Calculated properties

Compound & Symmetry & Case & measured & Method & Remark & Result \\
\hline
S$_{69}$As$_{24}$Sb$_7$ glass & - & - & - & r2SCAN+rVV10 & a learned potential made the glass & S$_{vib}$(300 K) 4.11 k_B per atom; zero-point energy (ZPE) 37.7 meV per atom \\
orthorhombic Zr$_8$Co$_3$Cu intermetallic & C222 & - & - & r2SCAN & - & energy above hull (E$_{hull}$) 50 meV per atom; cohesive energy (E$_{coh}$) 5.44 eV atom⁻¹; N(E$_F$) 1.04 per eV per atom; Sommerfeld constant without mass enhancement 29.5 mJ/(mol K²); crystal density 7.22 g/cm^3 \\
orthorhombic copper titanium tin sulfide CuTiSnS$_4$ & Imma & - & - & r2SCAN & - & energy above hull (E$_{hull}$) 21 meV per atom; cohesive energy (E$_{coh}$) 4.27 eV atom⁻¹; N(E$_F$) 0.28 per eV per atom; Sommerfeld constant without mass enhancement 4.69 mJ/(mol K²); crystal density 4.35 g/cm^3; ΔE$_f$ with SOC -0.891 eV atom⁻¹ \\
triclinic CuS$_2$C$_2$N$_2$ & P$\bar{1}$ & - & - & r2SCAN+rVV10 & - & vib. entropy (50 K) 21.7 J/(mol K); vib. entropy (100 K) 58.1 J/(mol K); vib. entropy (200 K) 121.1 J/(mol K); vib. entropy (298 K) 168.7 J/(mol K); vib. entropy (600 K) 267.4 J/(mol K); vib. entropy (1000 K) 347.2 J/(mol K) \\
monoclinic lithium beryllium hydride Li$_2$BeH$_4$ & P2$_1$/c & - & - & r2SCAN & - & vib. entropy (50 K) 2.8 J/(mol K); vib. entropy (100 K) 14.0 J/(mol K); vib. entropy (200 K) 44.1 J/(mol K); vib. entropy (298 K) 73.5 J/(mol K); vib. entropy (600 K) 147.7 J/(mol K); vib. entropy (1000 K) 219.8 J/(mol K) \\
hexagonal nickel phosphide Ni$_2$P & P$\bar{6}$2m & - & standard entropy = 77.4 J/(mol K) (298 K) & r2SCAN & - & vib. entropy (50 K) 6.9 J/(mol K); vib. entropy (100 K) 24.9 J/(mol K); vib. entropy (200 K) 59.1 J/(mol K); vib. entropy (298 K) 84.3 J/(mol K); vib. entropy (600 K) 133.5 J/(mol K); vib. entropy (1000 K) 171.3 J/(mol K) \\
TiNi3Al4 & I4/mmm & (100) surface, 3.9 Å film & - & PBEsol+DMFT & - & electronic heat capacity coefficient 33.576 mJ/(mol K²) \\
tetragonal PdGa$_5$ intermetallic & I4/mcm & - & - & r2SCAN & - & heat capacity at constant volume (50 K) 64.8 J/(mol K); heat capacity at constant volume (100 K) 114.0 J/(mol K); heat capacity at constant volume (200 K) 138.6 J/(mol K); heat capacity at constant volume (298 K) 144.6 J/(mol K); heat capacity at constant volume (600 K) 148.2 J/(mol K); heat capacity at constant volume (1000 K) 149.4 J/(mol K) \\
cubic ScRuIrSn intermetallic & F$\bar{4}$3m & - & - & r2SCAN & - & energy above hull (E$_{hull}$) 0.0 meV per atom; cohesive energy (E$_{coh}$) 5.90 eV atom⁻¹; N(E$_F$) 0.09 per eV per atom; Sommerfeld constant without mass enhancement 0.84 mJ/(mol K²); crystal density 11.66 g/cm^3; ΔE$_f$ with SOC -0.707 eV atom⁻¹ \\
trigonal Ti$_2$Co$_3$Ga intermetallic & P$\bar{3}$m1 & - & - & PBEsol+DMFT & - & electronic heat capacity coefficient 34.158 mJ/(mol K²) \\
trigonal barium strontium sulfide Ba$_2$SrS$_3$ & P$\bar{3}$m1 & - & - & r2SCAN & - & entropy at 298.15 K 226.02 J/(mol K) \\
monoclinic Nb$_2$Mn$_3$Fe intermetallic & C2 & - & - & r2SCAN & - & cohesive energy (E$_{coh}$) 4.55 eV atom⁻¹; N(E$_F$) 0.85 per eV per atom; Sommerfeld constant without mass enhancement 12.00 mJ/(mol K²); crystal density 7.91 g/cm^3 \\